Computed values

We ran PBEsol on SiGe (space group Imm2) and found that its volume of the unit cell is 257.8 Å³ and its number of formula units Z is 6.
We ran PBE on WMoB₄ (space group P6̄m2) and found that its volume of the unit cell is 110.7 Å³, its number of formula units Z is 2 and its volume per atom is 9.229 Å³.
When YGaP₂ (space group P4̄m2) is calculated with PBEsol, the volume of the unit cell (Z = 1) is 100.1 Å³ and the volume per atom is 25.03 Å³.
We ran r2SCAN on GdAlF₆ (space group Fm3̄m) and found that its volume of the unit cell is 520.3 Å³ and its number of atoms in the cell is 32.
When Cu₂CdSnO₄ (space group I4mm) is calculated with optB88-vdW, the volume of the unit cell is 202.3 Å³ and the number of formula units Z is 2.
We ran HSE06 on WTeO6 (space group R-3) and found that its volume of the unit cell (hexagonal axes, Z = 3) is 297.6 Å³ and its volume per atom is 12.40 Å³.
When Au₂InGaSe₂Te₂ (space group C2) is calculated with PBEsol, the volume of the unit cell is 452.4 Å³ and the number of formula units Z is 2.
We ran PBEsol on KLaTi2O6 (space group I-42m) and found that its volume of the unit cell is 234.1 Å³, its number of atoms in the cell is 20 and its volume per atom is 11.70 Å³.
When LaMoO₄ (space group Cmc2₁) is calculated with r2SCAN, the volume of the unit cell is 319.0 Å³ and the number of atoms in the cell is 24.
We ran HSE06 on CoNiCu₁₀ (space group C2/m) and found that its volume of the unit cell is 285.2 Å³ and its number of formula units Z is 2.
We ran r2SCAN on MgRh₃Ga₂ (space group P3̄m1) and found that its volume of the unit cell is 82.38 Å³ and its number of atoms in the cell is 6.
When BaMgSiSn₂ (space group I4̄m2) is calculated with r2SCAN, the volume of the unit cell is 286.5 Å³ and the number of formula units Z is 2.
We ran PET-MAD-S 1.6 (machine-learned potential) on Ca2Zn2AsS2Cl (space group Imm2) and found that its volume of the unit cell is 359.5 Å³ and its number of formula units Z is 2.
We ran r2SCAN+SOC on Cu₃Sn (space group I4/mmm) and found that its volume of the unit cell (8 atoms) is 111.9 Å³.
When Li13Ni9O22 (space group P-1) is calculated with r2SCAN, the volume of the unit cell is 355.5 Å³ and the number of formula units Z is 1.
When Co₂In₂Cr₇S₁₆ (space group R3m) is calculated with r2SCAN, the volume of the unit cell (hexagonal axes, Z = 3) is 1528 Å³.
When AgLaPtAu (space group R3m) is calculated with PBEsol, the volume of the unit cell (hexagonal axes, 12 atoms) is 258.9 Å³ and the volume per atom is 21.57 Å³.
We ran PBE on AgTaO₃ (silver tantalate) (space group R3̄c) and found that its volume of the unit cell (hexagonal axes) is 368.0 Å³ and its number of formula units Z is 6.
When Ga₂AlAs₂P (space group F222) is calculated with GFN1-xTB (tight binding), the volume of the unit cell (24 atoms) is 443.6 Å³.
We ran r2SCAN+rVV10 on LiTi2TaS6 (space group P-3m1) and found that its volume of the unit cell (10 atoms) is 178.6 Å³ and its volume per atom is 17.86 Å³.
We ran revTPSS on MgFe2O4 (space group Imma) and found that its volume of the unit cell is 294.3 Å³ and its number of formula units Z is 4.
When ordered PbZnS₀.₅Se₁.₅ (space group Pm) is calculated with SevenNet-l3i5 (machine-learned potential), the volume of the unit cell is 218.8 Å³ and the number of atoms in the cell is 8.
When Sc₂ZrO₅ (space group Cmcm) is calculated with r2SCAN, the volume of the unit cell (32 atoms) is 432.6 Å³.
We ran rev-vdW-DF2 on Pb₂BiTaO₆ (space group Pmm2) and found that its volume of the unit cell is 169.6 Å³ and its number of formula units Z is 1.
We ran HSE12s on YIrAl₂ (space group Cmcm) and found that its volume of the unit cell is 303.2 Å³ and its number of formula units Z is 4.
We ran LDA on Mg₂TlAl₂ (space group P2/m) and found that its volume of the unit cell is 99.90 Å³ and its number of atoms in the cell is 5.
We ran MACE-MPA-0 (machine-learned potential) on NaCuGa₂O₄ (space group P6̄m2) and found that its volume of the unit cell is 96.40 Å³ and its number of atoms in the cell is 8.
When LiMg4GaF12 (space group I41md) is calculated with r2SCAN, the volume of the unit cell is 771.1 Å³, the number of atoms in the cell is 72 and the volume per atom is 10.71 Å³.
We ran MS0 on Zr4RuCu (space group Cmmm) and found that its volume of the unit cell (12 atoms) is 229.1 Å³.
When Si₂CGe (space group Cm) is calculated with PET-MAD-S 1.6 (machine-learned potential), the volume of the unit cell is 236.9 Å³ and the number of atoms in the cell is 16.
When orthorhombic ZnGeN2 (space group Pna21) is calculated with PBE, the volume of the unit cell is 187.5 Å³ and the number of atoms in the cell is 16.
When Ti₂TaGa₂C₂ (space group R3̄m) is calculated with r2SCAN, the volume of the unit cell (hexagonal axes, 21 atoms) is 286.4 Å³.